francium beryllium chloride Fr₃BeCl₅ [I4/mcm] by r²SCAN+rVV10 => unit cell volume (Z = 4) 1200 Å³
Sn2SeTe [R-3m] by SevenNet-l3i5 (machine-learned potential) => unit cell volume (hexagonal axes) 361.5 Å³, number of atoms in the cell 12, volume per atom 30.12 Å³